Simulation summary

1. Hf2PtAl2 (space group P4/mbm): r2SCAN plasma frequency ωp 2.46 eV, square root of the mean-square Fermi velocity 3.56 ×10⁵ m/s, ρλ 31.5 ×10⁻¹⁶ Ω m², lowest plasma frequency ωp 2.29 eV, largest principal value of ωp 2.75 eV, electrical resistivity times electron mean free path (ρ·λ) for transport along the best axis 27.0 ×10⁻¹⁶ Ω m²
2. HfTiP2 (space group No. 164): r2SCAN plasma frequency ωp 2.91 eV, square root of the mean-square Fermi velocity 4.10 ×10⁵ m/s, ρλ 25.7 ×10⁻¹⁶ Ω m², lowest plasma frequency ωp 2.09 eV, largest principal value of ωp 3.24 eV, electrical resistivity times electron mean free path (ρ·λ) for transport along the best axis 21.4 ×10⁻¹⁶ Ω m²
3. RhPtZn4Ge2 (space group P-6m2): r2SCAN plasma frequency ωp 4.85 eV, square root of the mean-square Fermi velocity 8.64 ×10⁵ m/s, ρλ 20.4 ×10⁻¹⁶ Ω m², lowest plasma frequency ωp 1.89 eV, largest principal value of ωp 5.78 eV, electrical resistivity times electron mean free path (ρ·λ) for transport along the best axis 14.8 ×10⁻¹⁶ Ω m²
4. CuNb2Te4 (space group No. 156): r2SCAN+rVV10 plasma frequency ωp 2.12 eV, square root of the mean-square Fermi velocity 2.98 ×10⁵ m/s, ρλ 34.1 ×10⁻¹⁶ Ω m², lowest plasma frequency ωp 0.86 eV, largest principal value of ωp 2.52 eV, electrical resistivity times electron mean free path (ρ·λ) for transport along the best axis 24.0 ×10⁻¹⁶ Ω m²